Simulation summary

We ran r2SCAN on tetragonal Mn₂FeZn (#99) and found that its logarithmic derivative of the magnetic moment with respect to volume is 0.76 and its bulk modulus under hydrostatic loading is 86.4 GPa. We ran r2SCAN on Pd5Pt4Al4 (I4/m) and found that its Bader volume averaged over Pd sites is 17.4 Å^3, its Bader volume averaged over Pt sites is 20.2 Å^3 and its Bader volume averaged over Al sites is 5.2 Å^3. We ran strained cells' levels (r2SCAN, without spin-orbit coupling) on kesterite Cu2ZnGeS4 (I-4) (temperature: 300, bands: hse06, carriers: electrons, doping: 19) and found that its electron deformation potential is 6.3 eV. When monoclinic Y₂Ti₄O₁₁ (#15) is calculated with r2SCAN, the volume is 11.7 Å³/atom. We ran r2SCAN on rhombohedral Y₄MgAuZn₂ (#166) and found that its bulk modulus K is 65 GPa. We ran r2SCAN with HSE06 band edges on Srᵢ in orthorhombic SrB₂O₄ (#60) (remark: further charges may be stable) and found that its ZPL energy for hole capture by the +1 charge state is 5.08 eV, its Franck–Condon shift for hole capture at charge +1 is 2.03 eV, its average phonon energy ⟨ħω⟩ for hole trapping at a defect of charge +1 is 89 meV, its PL peak position for radiative hole capture by the +1 charge state is 3.06 eV and its spectral width of the emission at T = 300 K (h⁺ capture, initial q = +1) is 1.03 eV. We ran r2SCAN on Hf2C (R-3m) and found that its magnetic moment is 0.00 μ_B/atom. We ran r2SCAN+SOC on tetragonal Sc₄Au₂TlCd (#123) (2 + 2 superlattice) and found that its volume is 20.8 Å³/atom. We ran r2SCAN on tetragonal La₂Pd₄SnP₃ (#115) and found that its average QTAIM charge of La is 1.63 e, its average QTAIM charge of Pd is -0.46 e, its average QTAIM charge of Sn is 0.45 e and its average QTAIM charge of P is -0.63 e. We ran r2SCAN on Sb in contact with 6H-SiC(0001) and found that its interfacial energy is 1.51 J/m². When α-CoI₂ is calculated with r2SCAN+U+rVV10, the volume is 31.3 Å³/atom. When orthorhombic Ba₃Al₃Si₂ (#63) is calculated with r2SCAN, the elastic stiffness constant C11 is 85.3 GPa, the elastic stiffness constant C12 is 21.9 GPa, the elastic stiffness constant C13 is 19.0 GPa, the elastic stiffness constant C22 is 70.7 GPa, the elastic stiffness constant C23 is 22.5 GPa and the elastic stiffness constant C33 is 74.9 GPa. We ran r2SCAN+rVV10 on AuCrSe2 (R3m) and found that its magnetic moment is 0.75 μ_B/atom. We ran GAM on hexagonal LaCaNi₄In₂ (#187) (remark: doubtful: it relaxed to a cell whose proportions differ from the given one's by over 8%) and found that its volume is 19.8 Å³/atom. We ran r2SCAN on rhombohedral CsCd(NO₂)₃ (#146) and found that its vib. free energy (50 K) is 81 meV/atom, its vib. free energy (100 K) is 78 meV/atom, its vib. free energy (200 K) is 61 meV/atom, its vib. free energy (298 K) is 37 meV/atom, its vib. free energy (600 K) is -71 meV/atom and its vib. free energy (1000 K) is -265 meV/atom. When ilmenite-type ZnSnO3 (R-3) is calculated with r2SCAN, the Zn-site V_zz is 3.57 ×10²¹ V/m², the zinc electric field gradient (EFG) asymmetry parameter is 0.00, the modulus of the zinc nuclear quadrupole coupling e²Qq/h is 10.5 MHz, the max. NQR freq. (Zn) is 3.16 MHz, the Sn-site V_zz is 4.83 ×10²¹ V/m² and the tin electric field gradient (EFG) asymmetry parameter is 0.00.